Simulation summary

## CuAl2-type Fe2B
phonons alone in PBEsol, with the spins held in order, at 300 K results
electron-phonon resistivity ρe-ph at T = 300 K: 16.55 μΩ cm
electronic mean free path ℓ (300 K, phonon scattering only): 6.5 nm
measured: resistivity = 38 μΩ cm (293 K)